Calculated properties

compound & symmetry & system & functional & remark & result \\
\hline
UTiNb$_{2}$O$_{10}$ & Fddd, no. 70 & mobile electrons & HSE06 + SOC & The electrons are so heavy that they may hop rather than move in bands, which the calculation assumes & thermoelectric power (TEP) at 900 K with doping of 1e+18 per cubic centimetre -836 uV/K; thermoelectric power (TEP) at 900 K with doping of 1e+19 per cubic centimetre -638 uV/K; thermoelectric power (TEP) at 900 K with doping of 1e+20 per cubic centimetre -439 uV/K; thermoelectric power (TEP) at 900 K with doping of 1e+21 per cubic centimetre -237 uV/K \\
Ge3Sb2O9 & P63/m & - & r2SCAN meta-GGA & - & electronic part of the relative permittivity (ε$_{el}$) 3.55 \\
Cs$_{2}$HfI$_{2}$Br$_{4}$ & I4/mmm, no. 139 & - & r2SCAN+rVV10 & - & ΔE(VB1–VB2) 0.00 eV \\
C$_{11}$H$_{9}$ClN$_{2}$ & P$\bar{1}$, no. 2 & - & r2SCAN+rVV10 & - & bulk-to-shear modulus ratio 2.12; longitudinal wave velocity 3.66 km s⁻¹; transverse sound velocity 1.97 km s⁻¹; average sound velocity 2.20 km s⁻¹; T$_{D}$ 306 K; κ$_{L}$,min 0.92 W/m-K \\
Fe$_{2}$Co$_{2}$PtNi & P6mm, no. 183 & 1 + 1 superlattice & PET-OMat-S (machine-learned potential) & - & enthalpy of formation 0.00 eV per atom \\
TiBi & P6$_{3}$/mmc, no. 194 & - & r2SCAN meta-GGA & The state that began with all its spins parallel has lost its moments, and lies 12 meV per spin above this order in r2SCAN, which is far less than parallel spins do in the model. So its spins don't follow the model, and none of these values can be relied on & magnetic transition temperature (MFA) 142 K; paramagnetic Curie–Weiss temperature -120 K; energy width of the spin-wave spectrum 179 meV \\
Pd$_{5}$Pt & Cmmm, no. 65 & - & SevenNet-0 (machine-learned potential) & - & B$_{0}$ 168 GPa \\
Ca$_{2}$Cu$_{4}$GeP$_{3}$ & P$\bar{4}$m2, no. 115 & - & r2SCAN meta-GGA & - & average Bader charge of Ca 1.42 e; average Bader charge of Cu 0.05 e; average Bader charge of Ge -0.09 e; average Bader charge of P -0.99 e \\
Rh4Zn3Sn & P4/mmm & - & r2SCAN meta-GGA & - & principal EFG component V$_{zz}$ at the Rh site -2.03 ×10²¹ V/m²; η$_{Q}$(Rh) 0.92; principal EFG component V$_{zz}$ at the Sn site 0.94 ×10²¹ V/m²; η$_{Q}$(Sn) 0.00 \\
ScZr$_{2}$ZnN & P4/mmm, no. 123 & - & r2SCAN meta-GGA & - & average interband dielectric loss factor ε″ over the 800–2500 nm band 13 \\
SrTe$_{2}$ & I4/mcm, no. 140 & - & r2SCAN meta-GGA & - & B$_{0}$ 35 GPa \\
Cd$_{31}$CrO$_{16}$Te$_{16}$ & C2, no. 5 & - & HSE06 hybrid DFT & - & calculated band gap E$_{g}$ 0.00 eV \\
Al$_{4}$NP$_{2}$As & Cm, no. 8 & - & DFT (PBEsol) & - & atomic volume 17.9 A^3/atom \\
L12 NbRh$_{3}$(111) on monoclinic ZrO$_{2}$(110) & - & - & r2SCAN+rVV10 & - & minimum interfacial distance 1.98 angstrom; interface dipole Δ 1.62 eV \\
C$_{7}$H$_{8}$Br$_{2}$ & P$\bar{1}$, no. 2 & - & r2SCAN+rVV10 & - & hole effective mass at 34° from the normal to the bc plane 1.2 m_0; hole mass m$_{h}$ at 21 degrees from [101] 5.0 m_0; hole mass 15° off the (010) normal 15 m_0 \\
SrMg$_{2}$Zn$_{2}$In$_{2}$ & R$\bar{3}$m, no. 166 & - & r2SCAN meta-GGA & - & unscreened plasma frequency 4.23 eV; v$_{F}$,rms 7.90 ×10⁵ m/s; ρ$_{0}$ × λ 22.7 ×10⁻¹⁶ Ω m²; smallest intraband plasma frequency 2.98 eV; maximum plasma energy ħω_p 4.73 eV; product of resistivity and electron mean free path along the most favourable axis 19.1 ×10⁻¹⁶ Ω m² \\
monoclinic potassium chlorate & P2$_{1}$/m, no. 11 & - & r2SCAN meta-GGA & - & isochoric specific heat capacity (298 K) 0.759 J/(g K) \\
V2C & Pnma & - & DFT (PBEsol) & - & electronic density of states near the Fermi level (within about 0.4 eV) 0.588 states/eV per atom \\
CoCuAl3 & P3m1 & - & r2SCAN meta-GGA & - & atomic volume 13.9 A^3/atom \\
Ca$_{2}$IrO$_{4}$ & I4$_{1}$/acd, no. 142 & - & r2SCAN meta-GGA & - & n(Ir 5d) per atom summed over filled states 6.7; normalized first moment of the occupied Ir 5d projected density of states about E$_{F}$ -3.72 eV; n(O 2p) per atom summed over filled states 5.1; normalized first moment of the occupied O 2p projected density of states about E$_{F}$ -4.08 eV \\
AlTiTaN$_{4}$ & I2$_{1}$2$_{1}$2$_{1}$, no. 24 & - & r2SCAN meta-GGA & - & magnetization M 0.00 Bohr magnetons per atom \\
NaCu$_{2}$AcF$_{8}$ & I422, no. 97 & - & r2SCAN meta-GGA & - & enthalpy of formation -2.92 eV per atom \\
BaCaZnF6 & Imma & - & r2SCAN meta-GGA & - & enthalpy of formation -3.63 eV per atom \\
InAlSe$_{3}$ & P6$_{1}$, no. 169 & - & r2SCAN+rVV10 & - & enthalpy of formation -0.85 eV per atom \\